First-principles data

## orthorhombic NiSi₂(001) [Cmce, orthorhombic], outermost layer a half layer of Si, subsurface Si
r2SCAN results
mean specific surface energy: 1.49 J m⁻²
tensile surface stress averaged over both faces and all in-plane directions: -0.4 N/m

## cubic antiperovskite PdCu₃N(110), outermost layer PdCuN, subsurface 2 Cu and, on the other side, outermost layer 2 Cu, subsurface PdCuN
r2SCAN results
mean specific surface energy: 1.67 J m⁻²
tensile surface stress averaged over both faces and all in-plane directions: 1.5 N/m

## orthorhombic MgZr₂O₅(001) [Cmcm, orthorhombic], outermost layer MgO, subsurface O and, on the other side, outermost layer O, subsurface ZrO
r2SCAN results
mean specific surface energy: 1.11 J m⁻²
offset of occupied surface levels above the VB edge: 0.14 eV
depth of empty surface states below the conduction band minimum: 0.35 eV
tensile surface stress averaged over both faces and all in-plane directions: 0.0 N/m

## Ti7TaN8 [Fm-3m], (111) surface, ending in half a plane of Ti over 4 N
r2SCAN results
mean specific surface energy: 3.09 J m⁻²
tensile surface stress averaged over both faces and all in-plane directions: -0.4 N/m

## orthorhombic Cs₅Cd₂Tl₁₁(011) [Amm2, orthorhombic], outermost layer a half layer of Cs, subsurface Cs and Tl
r2SCAN results
mean specific surface energy: 0.21 J m⁻²
tensile surface stress averaged over both faces and all in-plane directions: 0.2 N/m

## cubic FeNi₇(111) [Fm-3m, cubic], outermost layer FeNi₃, subsurface 4 Ni and, on the other side, outermost layer 4 Ni, subsurface FeNi₃
r2SCAN results
mean specific surface energy: 2.17 J m⁻²
tensile surface stress averaged over both faces and all in-plane directions: 2.3 N/m

## ScTaRu2 [P4/mmm], (001) surface, ending in Ru over Ta and, on the other side, ending in Sc over Ru
r2SCAN results
mean specific surface energy: 2.41 J m⁻²
tensile surface stress averaged over both faces and all in-plane directions: 2.0 N/m